DFT results

DFT (PBEsol) run on rhombohedral Hf2IrCo3 in R-3m (remark: doubtful: it relaxed to a cell whose proportions differ from the given one's by over 8%) finished: total magnetic moment per atom = 0.1 Bohr magnetons per atom
r2SCAN meta-GGA run on orthorhombic Zr6FeRu5 in Immm finished: total magnetic moment per atom = 0.0 Bohr magnetons per atom
r²SCAN+rVV10 run on monoclinic LaBi2ScO6 in Pc finished: total magnetic moment per atom = 0.0 Bohr magnetons per atom
HSE06 hybrid DFT run on tetragonal Gd2Li2In in P4/mbm finished: total magnetic moment per atom = 3.3 Bohr magnetons per atom